Computed values

With hybrid DFT (HSE06), we obtain for a Co4Ni(001) slab [No. 71] (slab thickness = 18.3 Å) a density of states within about 0.2 eV of the Fermi level of 0.316 states/eV per atom, a spin polarisation near the Fermi level of -33.04 % and a largest spin moment on one atom of 2.125 μB.
With hybrid DFT (HSE06), we obtain for a VNiSi(100) slab [No. 62] (slab thickness = 5.9 Å) a density of states within about 0.2 eV of the Fermi level of 0.401 states/eV per atom.
With revTPSS, we obtain for Zr5Te4 [No. 87] (under biaxial strain of -3% in the (001) plane) a density of states within about 0.2 eV of the Fermi level of 0.572 states/eV per atom.
Calculations on Pd4NiCuSn2 [No. 47] (under +1.5% shear between [010] and [001]) with optB88-vdW yield a density of states within about 0.2 eV of the Fermi level of 0.411 states/eV per atom.
With DFT (LDA), we obtain for AuCuZn2 [Pmmn] (-0.8% biaxial strain in the (001) plane) a density of states within about 0.2 eV of the Fermi level of 0.293 states/eV per atom.
With DFT (LDA), we obtain for CrPt6Sn [No. 123] a density of states within about 0.2 eV of the Fermi level of 1.064 states/eV per atom, a spin polarisation near the Fermi level of 58.13 % and a largest spin moment on one atom of 2.419 μB.
With DFT (r2SCAN), we obtain for Ca2Ni3 [No. 164] (using the Sr2Ni3 cell parameters) a density of states within about 0.2 eV of the Fermi level of 0.889 states/eV per atom.
With hybrid DFT (HSE06), we obtain for Sn2Si3 [No. 8] (using the Ge2Si3 cell parameters) a density of states within about 0.2 eV of the Fermi level of 0.045 states/eV per atom.
Calculations on Gd2Au2In [No. 127] with HSE12s yield a density of states within about 0.2 eV of the Fermi level of 0.434 states/eV per atom and a largest spin moment on one atom of 7.206 μB.
Calculations on Hf6P2As [No. 189] with MS-B86bl yield a density of states within about 0.2 eV of the Fermi level of 0.671 states/eV per atom.
With AM05, we obtain for MnPtNi4 [Cmmm] a density of states within about 0.2 eV of the Fermi level of 1.138 states/eV per atom, a spin polarisation near the Fermi level of -44.78 % and a largest spin moment on one atom of 3.352 μB.
Calculations on YRuGa [No. 187] with DFT-PBEsol yield a density of states within about 0.2 eV of the Fermi level of 0.677 states/eV per atom, a mean Fermi velocity of 4.756 10⁵ m/s, a shear modulus (Hill average) of 34.61 GPa, a Young's modulus (Hill average) of 94.33 GPa, an elastic constant C11 of 203.3 GPa and an elastic constant C12 of 147.5 GPa.
With MS-B86bl, we obtain for Sr2Au3AlGe4 [P-4m2] (+1.6% uniaxial strain along [001], other dimensions held) a density of states within about 0.2 eV of the Fermi level of 0.301 states/eV per atom.
Calculations on Pt5PdCu4 [No. 123] with DFT-PBEsol (remark: doubtful) yield a density of states within about 0.2 eV of the Fermi level of 1.088 states/eV per atom.
With r2SCAN+rVV10, we obtain for Hf2NiSi2 [No. 12] a density of states within about 0.2 eV of the Fermi level of 0.507 states/eV per atom.
With PBEsol+SOC, we obtain for PrCoC2 [No. 9] a density of states within about 0.2 eV of the Fermi level of 1.783 states/eV per atom, a largest spin moment on one atom of 1.733 μB and a largest orbital moment on one atom, in size of 1.295 μB.